Calculated properties

YC2 [C2/m]
functional: r2SCAN
E<sub>form</sub>: -0.4 eV atom⁻¹
lab value: YC2 (I4/mmm): formation enthalpy = -26 kcal/mol (298.15 K)

Ca<sub>2</sub>GaZn<sub>3</sub> [Fmmm]
functional: r2SCAN
⟨q<sub>Bader</sub>⟩(Ca): 1.37 e
⟨q<sub>Bader</sub>⟩(Zn): -0.62 e
⟨q<sub>Bader</sub>⟩(Ga): -0.88 e